DFT results

With hybrid DFT (HSE06), we obtain for Si_C–O_C in 4H-silicon carbide a transition level ε(+2/0) measured from the VBM of 1.57 eV and a transition level ε(+2/0) measured down from the CBM of 1.57 eV.
With r²SCAN with HSE06 band edges, we obtain for the Hᵢ defect in Sr₂CaO₃ in P3̄m1 a transition level ε(+1/-1) measured from the VBM of 3.47 eV and a transition level ε(+1/-1) measured down from the CBM of 1.40 eV.
Calculations on the Sn_Bi defect in Bi₁₀Mo₃O₂₄ in C2 (direct coordinates 0.24 0.48 0.81, Wyckoff symbol 4c) with hybrid DFT (HSE06) yield a transition level ε(+1/-1) measured from the VBM of 2.12 eV and a transition level ε(+1/-1) measured down from the CBM of 1.70 eV.
Calculations on the Mn_Zn defect in Cd₃ZnO₄ in Pmn2₁ with r²SCAN with HSE06 band edges (remark: further charges may be stable; Its formation energy is below zero at every Fermi level, so either the crystal takes up this defect in bulk, or a competing phase that would limit it isn't listed) yield a transition level ε(+3/+2) measured from the VBM of 0.53 eV, a transition level ε(+3/+2) measured down from the CBM of 0.77 eV, a transition level ε(+2/+1) measured from the VBM of 1.00 eV and a transition level ε(+2/+1) measured down from the CBM of 0.30 eV.